Formula, Symmetry, Case, Method, "Seebeck coefficient (1e+18 cm⁻³ doping, 300 K) [uV/K]", "Seebeck coefficient (1e+19 cm⁻³ doping, 300 K) [uV/K]", "Seebeck coefficient (1e+20 cm⁻³ doping, 300 K) [uV/K]", "Seebeck coefficient (1e+21 cm⁻³ doping, 300 K) [uV/K]"
BaIr₂B₂, "I4/mmm, tetragonal", n-type conduction, HSE06 + SOC, 3, 3, 3, 9